- monoclinic BaY2F8 (C2/m), conduction electrons: HSE06 with spin–orbit coupling thermoelectric power (TEP) at 300 K with doping of 1e+18 per cubic centimetre -487 μV/K, thermoelectric power (TEP) at 300 K with doping of 1e+19 per cubic centimetre -292 μV/K, thermoelectric power (TEP) at 300 K with doping of 1e+20 per cubic centimetre -125 μV/K, thermoelectric power (TEP) at 300 K with doping of 1e+21 per cubic centimetre -66 μV/K
- Sr4Bi6O19 (I23), electrons: HSE06 with spin–orbit coupling thermoelectric power (TEP) at 300 K with doping of 1e+18 per cubic centimetre -368 μV/K, thermoelectric power (TEP) at 300 K with doping of 1e+19 per cubic centimetre -181 μV/K, thermoelectric power (TEP) at 300 K with doping of 1e+20 per cubic centimetre -54 μV/K
- TbO(OH) (P21/m), holes: HSE thermoelectric power (TEP) at 300 K with doping of 1e+18 per cubic centimetre 593 μV/K, thermoelectric power (TEP) at 300 K with doping of 1e+19 per cubic centimetre 395 μV/K, thermoelectric power (TEP) at 300 K with doping of 1e+20 per cubic centimetre 206 μV/K, thermoelectric power (TEP) at 300 K with doping of 1e+21 per cubic centimetre 58 μV/K
- M'-LuTaO4 (P2/c), positive charge carriers (holes): r2SCAN with spin–orbit coupling thermoelectric power (TEP) at 300 K with doping of 1e+18 per cubic centimetre 644 μV/K, thermoelectric power (TEP) at 300 K with doping of 1e+19 per cubic centimetre 447 μV/K, thermoelectric power (TEP) at 300 K with doping of 1e+20 per cubic centimetre 261 μV/K, thermoelectric power (TEP) at 300 K with doping of 1e+21 per cubic centimetre 127 μV/K
- cubic ordered In0.75Al0.25Sb (P-43m), positive charge carriers (holes): r2SCAN with spin–orbit coupling (remark: The undoped crystal's own electrons and holes change the coefficient by 10 μV/K or more up to 10¹⁸ per cm³ at 600 K and up to 10¹⁹ at 900 K, and the second set's often at heavier doping and lower temperature too. Those values, of which some even have their sign reversed, hang on the gap, and on giving electrons and holes the same relaxation time. r2SCAN usually makes a gap too narrow. HSE06 gives these bands a gap of 0.60 eV) thermoelectric power (TEP) at 300 K with doping of 1e+18 per cubic centimetre 421 μV/K, thermoelectric power (TEP) at 300 K with doping of 1e+19 per cubic centimetre 230 μV/K, thermoelectric power (TEP) at 300 K with doping of 1e+20 per cubic centimetre 82 μV/K, thermoelectric power (TEP) at 300 K with doping of 1e+21 per cubic centimetre 29 μV/K
- tetragonal MoO3 (P4/nmm), conduction electrons: r2SCAN with spin–orbit coupling (remark: The undoped crystal's own electrons and holes change the coefficient by 10 μV/K or more up to 10¹⁹ per cm³ at 300 K, up to 10²⁰ at 600 K and up to 10²⁰ at 900 K, and the second set's often at heavier doping and lower temperature too. Those values hang on the gap, and on giving electrons and holes the same relaxation time. r2SCAN usually makes a gap too narrow. HSE06 gives these bands a gap of 0.82 eV) thermoelectric power (TEP) at 300 K with doping of 1e+18 per cubic centimetre -194 μV/K, thermoelectric power (TEP) at 300 K with doping of 1e+19 per cubic centimetre -214 μV/K, thermoelectric power (TEP) at 300 K with doping of 1e+20 per cubic centimetre -101 μV/K, thermoelectric power (TEP) at 300 K with doping of 1e+21 per cubic centimetre -13 μV/K
- yavapaiite-type BaZr(PO4)2, positive charge carriers (holes): r2SCAN with spin–orbit coupling thermoelectric power (TEP) at 300 K with doping of 1e+18 per cubic centimetre 723 μV/K, thermoelectric power (TEP) at 300 K with doping of 1e+19 per cubic centimetre 524 μV/K, thermoelectric power (TEP) at 300 K with doping of 1e+20 per cubic centimetre 326 μV/K, thermoelectric power (TEP) at 300 K with doping of 1e+21 per cubic centimetre 133 μV/K
- monoclinic Sr2IrNbO6 (C2/m), positive charge carriers (holes): r2SCAN with spin–orbit coupling (remark: The undoped crystal's own electrons and holes change the coefficient by 10 μV/K or more up to 10¹⁸ per cm³ at 900 K, and the second set's often at heavier doping and lower temperature too. Those values hang on the gap, and on giving electrons and holes the same relaxation time. r2SCAN usually makes a gap too narrow. HSE06 gives these bands a gap of 2.55 eV) thermoelectric power (TEP) at 300 K with doping of 1e+18 per cubic centimetre 736 μV/K, thermoelectric power (TEP) at 300 K with doping of 1e+19 per cubic centimetre 538 μV/K, thermoelectric power (TEP) at 300 K with doping of 1e+20 per cubic centimetre 341 μV/K, thermoelectric power (TEP) at 300 K with doping of 1e+21 per cubic centimetre 157 μV/K